DFT results

Formula  Symmetry  Functional  Remark  Result
Na2BePH  P21/m  r2SCAN  -  cell volume per atom 16 Å3/atom
Pd8Zn3As2  Cmmm  r2SCAN  -  partial DOS of Pd 4d states at EF per eV and Pd atom 0.17; partial DOS of Zn 3d states at EF per eV and Zn atom 0.006; partial DOS of As 4s states at EF per eV and As atom 0.037; partial DOS of As 4p states at EF per eV and As atom 0.40
zirconium disilicide contact to indium arsenide (110)  -  r2SCAN with HSE06 band edges  this method failed a lab check: a barrier's change between two contacts on one III–V crystal; this method failed a lab check: a barrier's change between two nitrides or other such compounds on Si or Ge  n-type barrier height -0.207 eV; p-type barrier height 0.456 eV
Mn3O2F4  C2  r2SCAN+U  -  E_f -2.5 eV per atom
ordered Zr0.75Ti0.25  Pmmn  r2SCAN  -  unscreened Drude plasma energy 3.32 eV; lowest of the three principal unscreened plasma energies 3.21 eV; lowest plasmon excitation energy 9.48 eV; plasmonic quality factor −ε1/ε2 at 633 nm 0.05; αs (opaque sample) 37 %; luminous transmittance T_lum for a 10 nm thin film 15 %
V4WCr5  P4/mmm  r2SCAN  -  cell volume per atom 13 Å3/atom
NbIr3Ga2  P4/mmm  r2SCAN  -  cell volume per atom 14 Å3/atom
ordered Hg0.5Cd0.5Te  R3m  r2SCAN+rVV10  -  average linear thermal expansivity at T = 300 K 4.1 ×10⁻⁶ K⁻¹; mean αL (300–1000 K) 4.4 ×10⁻⁶ K⁻¹; full-QHA average linear expansion coefficient α at 300 K 4.4 ×10⁻⁶ K⁻¹; average Gruneisen parameter at 300 K 0.45; thermal pressure slope αV·KT at 300 K 0.53 MPa/K; zero-point volume expansion 0.26 % of volume
interface between aluminum (001) and lithium fluoride (001)  -  r2SCAN+rVV10 with HSE06 band edges  -  n-type barrier height 5.12 eV
Hf6C5O  C2/m  r2SCAN  -  wavelength of the reflectance dip 600 nm; reflectivity at the dip wavelength 29 %
ordered W0.0625Mo0.9375  Cmmm  r2SCAN  metallic, and in good metals electrons carry most of the heat  bulk-to-shear modulus ratio 2.11; longitudinal sound velocity 6.47 km s⁻¹; transverse elastic wave velocity vt 3.49 km s⁻¹; mean sound velocity vm 3.89 km s⁻¹; Debye temperature TD 463 K; minimum phonon thermal conductivity 1.2 W/(m K)
Zr5Al3  I4/mcm  r2SCAN  -  mean formation energy of a set of vacancies 2.32 eV